Calculated properties

Fm-3m HfO2(110) on Fd-3m CoCr2O4(110) by r2SCAN+rVV10 → separation work 2.48 J/m2, shortest distance across the interface 1.95 Å, interface dipole potential step ΔV -1.62 eV
Sr2Nb2O7(010) covered by ZnSnP2(110) by r2SCAN+rVV10 → separation work 0.850 J/m2, shortest distance across the interface 2.20 Å, interface dipole potential step ΔV 1.46 eV
Im-3m Na(100) on Pm-3m Ti3AlN(100), fit 2 by r2SCAN+rVV10 → separation work 0.914 J/m2, shortest distance across the interface 3.10 Å, contact potential Vc -1.45 eV
In2S3(001) covered by VNi3(001) by r2SCAN+rVV10 (remark: this method failed a lab check: work of separation) → separation work 2.31 J/m2
P4/mmm BaNb4O6(001) on I41/amd Mo2N(001) by r2SCAN+rVV10 → separation work 3.23 J/m2, shortest distance across the interface 2.10 Å, contact potential Vc -0.41 eV
Ta2N(10-10) covered by FeNi(100) by r2SCAN+rVV10 → separation work 4.19 J/m2, shortest distance across the interface 1.88 Å, contact potential Vc 0.238 eV
Im-3m Ta(110) on P63mc AlN(10-10) by r2SCAN+rVV10 (remark: this method failed a lab check: work of separation) → separation work 2.85 J/m2
cubic SrZrO3(100) covered by Ta2B(001) by r2SCAN+rVV10 (remark: this method failed a lab check: work of separation) → separation work 2.50 J/m2